{"formula": "Rh3Se4", "sg": "C2/m", "xc": "optB86b-vdW", "volume of the unit cell [Å³]": 257.2, "number of formula units Z": 2, "volume per atom [Å³]": 18.37}
{"formula": "Ge4Sn", "sg": "C2/m", "xc": "DFT-PBEsol", "unit-cell volume [Å³]": 502.2, "number of atoms in the cell": 20}
{"formula": "Sc3GeS2", "sg": "P-3m1", "xc": "PET-OMat-S (machine-learned potential)", "cell volume [Å³]": 113.5, "number of formula units Z": 1}
{"formula": "Pd2HgCu3", "sg": "P4/mmm", "xc": "PET-OMAD-S (machine-learned potential)", "unit cell volume [Å³]": 82.95, "number of atoms in the cell": 6, "volume per atom [Å³]": 13.82}
{"formula": "MoTcBr7", "sg": "C2/m", "xc": "r2SCAN+rVV10", "unit cell volume [Å³]": 1025, "number of atoms in the cell": 36}
{"formula": "TiSTe", "sg": "P-6m2", "xc": "r2SCAN+rVV10", "unit-cell volume (Z = 2) [Å³]": 138.8, "volume per atom [Å³]": 23.13}
{"formula": "Co2PdAl3", "sg": "P4/mmm", "xc": "DFT-r2SCAN", "volume of the unit cell [Å³]": 74.46, "number of formula units Z": 1}
{"formula": "Ca2Mg3Ag", "sg": "P63/mmc", "xc": "DFT-r2SCAN", "unit cell volume [Å³]": 311.6, "number of atoms in the cell": 12, "volume per atom [Å³]": 25.97}